Simulation summary

Within r2SCAN+SOC, the (11-20) CuGeAsSe surface (space group R3m, No. 160) (7.9 Å film) is found to have a CBM depth below vacuum of 4.76 eV.
the (1-10) InAsO₄·H₂O surface (space group P-1, No. 2) (top layer H (out of H2O), then OH (out of H2O) and O, from the bulk band edges) was studied in HSE, where its CBM depth below vacuum equals 4.40 eV.
Within LDA, a two-dimensional crystal of WSeTe (remark: doubtful) is found to have a CBM depth below vacuum of 3.57 eV.
the (001) ordered MgSn₀.₅Si₀.₅P₂ surface (space group I-4, No. 82) (top layer half a plane of P, then MgSi, from the bulk band edges) was studied in HSE, where its CBM depth below vacuum equals 3.91 eV.
Within HSE, the (10-11) 9R-barium ruthenium trioxide surface (space group R-3m, No. 166) (top layer Ba, then O, from the bulk band edges) is found to have a CBM depth below vacuum of 2.91 eV.
the (100) Sr₂PdIrO₆ surface (space group C2/m, No. 12) (top layer Sr, then O, from the bulk band edges) was studied in r²SCAN (remark: The ionisation energy lies outside the usual range, so it may be wrong), where its CBM depth below vacuum equals 1.02 eV.
the (111) Ca₂BiO₄ surface (space group Fd-3m, No. 227) (top layer half a plane of Ca, then Bi, from the bulk band edges) was studied in r²SCAN, where its CBM depth below vacuum equals 3.17 eV.
Within HSE, the (100) BaLaAgTe₂S surface (space group Cmcm, No. 63) (top layer BaLaAgTe₂S, then BaLaAgTe₂S, from the bulk band edges) is found to have a CBM depth below vacuum of 3.19 eV.